First-principles data

r²SCAN run on YAgSnS3 (space group C2/m) finished: field gradient Vzz (Ag) = -5.92 ×10²¹ V/m², field gradient's asymmetry (Ag) = 0.21, field gradient Vzz (Y) = 1.07 ×10²¹ V/m², field gradient's asymmetry (Y) = 0.27, field gradient Vzz (Sn) = 6.59 ×10²¹ V/m², field gradient's asymmetry (Sn) = 0.32
r²SCAN+rVV10 run on monoclinic SnTlRbSe₃ (space group C2/m) finished: field gradient Vzz (Sn) = -11.3 ×10²¹ V/m², field gradient's asymmetry (Sn) = 0.74
r²SCAN run on orthorhombic Ti₃Am₂K₂O₁₀ (space group Fmm2) finished: field gradient Vzz (K) = 1.26 ×10²¹ V/m², field gradient's asymmetry (K) = 0.08, quadrupole coupling size (K) = 1.84 MHz, highest NQR line (K) = 0.921 MHz
r²SCAN+rVV10 run on hexagonal BiAgCa (space group P6₃/mmc) finished: field gradient Vzz (Bi) = -30.5 ×10²¹ V/m², field gradient's asymmetry (Bi) = 0.00, quadrupole coupling size (Bi) = 311 MHz, highest NQR line (Bi) = 51.9 MHz
r²SCAN run on tetragonal Pd (space group I4/mmm) finished: field gradient Vzz (Pd) = -1.45 ×10²¹ V/m², field gradient's asymmetry (Pd) = 0.00, quadrupole coupling size (Pd) = 23.1 MHz, highest NQR line (Pd) = 6.93 MHz
r²SCAN run on tetragonal Ga₆La (space group P4/nbm) finished: field gradient Vzz (La) = -1.99 ×10²¹ V/m², field gradient's asymmetry (La) = 0.00, quadrupole coupling size (La) = 9.92 MHz, highest NQR line (La) = 2.13 MHz
r²SCAN run on tetragonal Co₂CrMo (space group P4/mmm) finished: field gradient Vzz (Mo) = 0.51 ×10²¹ V/m², field gradient's asymmetry (Mo) = 0.00, quadrupole coupling size (Mo) = 0.271 MHz, highest NQR line (Mo) = 0.081 MHz, field gradient Vzz (Cr) = 0.95 ×10²¹ V/m², field gradient's asymmetry (Cr) = 0.00
r²SCAN run on tetragonal CuIr₂Ti (space group P4/mmm) finished: field gradient Vzz (Ti) = -2.01 ×10²¹ V/m², field gradient's asymmetry (Ti) = 0.00, quadrupole coupling size (Ti) = 12.0 MHz, highest NQR line (Ti) = 2.57 MHz, field gradient Vzz (Cu) = -1.38 ×10²¹ V/m², field gradient's asymmetry (Cu) = 0.00